Q: What does optB88-vdW give for Ag2Cu3Zn (P4/mmm)?
A: The calculated energy gap is 0.00 eV.